First-principles data

We ran DFT-r2SCAN on Nb₂CSe in P6₃/mmc, hexagonal and found that its mean Nb Bader volume is 12.8 Å^3, its mean C Bader volume is 11.9 Å^3 and its mean Se Bader volume is 22.3 Å^3.
We ran DFT-r2SCAN on CoPd₈ in I4/mmm, tetragonal and found that its unscreened plasma frequency is 5.66 eV, its rms Fermi velocity ⟨v_F²⟩^(1/2) is 4.26 ×10⁵ m/s, its ρλ is 8.51 ×10⁻¹⁶ Ω m², its ħω_p,min is 5.65 eV, its maximum Drude plasma frequency is 5.68 eV and its ρ0λ along the best axis is 8.32 ×10⁻¹⁶ Ω m².
When ScTi₅Fe₄Cu₂ in I4/mmm, tetragonal is calculated with MACE-MPA-0 (machine-learned potential), the formation enthalpy is -0.24 eV per atom.
When yttrium monoaluminate (YAlO₃) in P3m1, trigonal (-1% biaxial strain parallel to (0001)) is calculated with GAM, the theoretical band gap is 2.76 eV.
We ran DFT-r2SCAN on HfZrCN in P6̄m2, hexagonal (SL with (m, n) = (2, 2)) and found that its atomic volume is 12.3 Å³/atom.
When Li₂WF₆ in P4₂/mnm, tetragonal is calculated with r²SCAN+U, the main component Vzz of the EFG tensor at Li is -0.051 ×10²¹ V/m², the Li-site field-gradient asymmetry parameter is 0.28, the size of the Li NMR quadrupolar coupling CQ is 0.049 MHz, the maximum lithium nuclear quadrupole resonance (NQR) frequency is 0.025 MHz, the main component Vzz of the EFG tensor at W is -27.1 ×10²¹ V/m² and the W-site field-gradient asymmetry parameter is 0.09.
When KNa₃Li₂Sb₂ in R3̄m, rhombohedral is calculated with r²SCAN+rVV10, the compression modulus is 25 GPa.
When ErPdTl in P6̄2m, hexagonal is calculated with DFT-r2SCAN, the product of resistivity and electron mean free path along the least favourable axis is 28.8 ×10⁻¹⁶ Ω m².
When the (110) surface plane of As₂SeS₂ in P2₁/c, monoclinic (terminated by a half layer of S over As, a half layer of S, As, S, As, a half layer of S and Se) is calculated with r²SCAN+rVV10, the surface energy per unit area is 0.34 J m-2.
When Sn_Bi in bismuth orthotantalate (BiTaO₄) in Pnna, orthorhombic is calculated with r²SCAN with HSE06 band edges (remark: further charges may be stable), the (1-/1+) level relative to the valence band maximum is 1.97 eV and the (1-/1+) level's depth below the conduction band minimum is 2.48 eV.
We ran DFT-r2SCAN on MgNi₃Rh₃P₄ in P6̄m2, hexagonal and found that its single-crystal elastic constant C11 is 310 GPa, its single-crystal elastic constant C12 is 159 GPa, its single-crystal elastic constant C13 is 157 GPa, its single-crystal elastic constant C33 is 266 GPa and its single-crystal elastic constant C44 is 55.0 GPa.
When Hf₂WS₃Se₃ in P3m1, trigonal is calculated with rVV10, the formation enthalpy is -1.04 eV per atom.
We ran DFT-r2SCAN on Cu₃Ni₃Sn₂ in Pm, monoclinic and found that its atomic volume is 13.2 Å³/atom.
When a neutral Ta vacancy in TaVMn in Cmcm (Ta-rich) is calculated with DFT-r2SCAN (remark: ends as Mn on Ta's site beside a vacancy of Mn), the E_form is 2.90 eV.
When cubic GaN (110) covered by C-type Dy₂O₃ (110) is calculated with r²SCAN+rVV10, the interfacial work of separation is 1.68 J m-2, the shortest distance across the interface is 1.88 Å and the dipole potential step across the interface is -2.26 eV.
We ran DFT-r2SCAN on the (101̄0) surface plane of AuReN₂ in P6₃/mmc, hexagonal and found that its surface energy per unit area is 2.09 J m-2.
When CuNb₂S₆ in C2/m, monoclinic is calculated with r²SCAN+rVV10, the reflectivity at 450 nm is 33 %, the reflectivity at 550 nm is 39 %, the reflectivity at 633 nm is 36 % and the reflectivity at 650 nm is 35 %.
When BiSc2TaO8 in Cmmm is calculated with DFT-r2SCAN, the E_hull is 59 meV per atom, the energy of cohesion is 6.18 eV per atom, the mass density is 6.80 g/cm3 and the spin-orbit-corrected formation energy per atom is -2.724 eV per atom.
We ran N12 on Se_Sb in LaYSbBi in R3m, rhombohedral (1 in every 7 substituted) (remark: doubtful: it includes the strain energy of another functional's geometry) and found that its substitution energy E_sub is -1.55 eV.
We ran r²SCAN+SOC on zinc blende aluminum monophosphide and found that its spin-orbit splitting energy Δ0 of the valence band is 0.058 eV, its hole-band spin splitting is 0.00 meV and its SOC-induced conduction-band spin splitting is 0.00 meV.
When Hf₂CN₄ in P3̄m1, trigonal (+1% biaxial strain parallel to (0001)) is calculated with DFT-HSE06, the cell parameter a is 3.556 Å, the unit-cell edge length c is 7.971 Å, the mass density is 8.085 g/cm3, the mean distance to the closest neighbouring atom is 1.725 Å, the shortest Hf–neighbor distance in the first coordination shell is 2.102 Å and the maximum first-shell bond length around hafnium is 2.145 Å.
We ran DFT-r2SCAN on V2C in Pbcn (at 600 K) (remark: metallic, and in good metals electrons carry most of the heat; by r2SCAN, their part is 15 W/(m K) at 300 K; the lattice part leaves out scattering by electrons, so may be too high) and found that its κL is 23 W/m-K, its lattice thermal conductivity without isotope scattering is 23 W/m-K, its lattice contribution to the thermal conductivity with 100 nm grains is 16 W/m-K, its phonon thermal diffusivity Dph is 6.5 mm²/s, its CV/V is 3.51 MJ/(m³ K) and its heat-capacity-weighted phonon–phonon linewidth in per cent of frequency is 0.45.
When YFO (YFeO₃) in P6₃/mmc, hexagonal is calculated with r²SCAN+U, the number of electrons in occupied 4d states per Y atom is 1.2, the occupied Y 4d band centre relative to the VBM is -3.13 eV, the number of electrons in occupied 3d states per Fe atom is 5.7, the occupied Fe 3d band centre relative to the VBM is -5.84 eV, the number of electrons in occupied 2p states per O atom is 5.1 and the occupied O 2p band centre relative to the VBM is -2.59 eV.
We ran DFT-r2SCAN on neutral V_Al in YAl₇N₈ in Cm, monoclinic (2a site (0.51, 0, 0.02), Al-rich conditions) and found that its unrelaxed defect formation energy is 10.16 eV and its net moment change is 1 Bohr magnetons.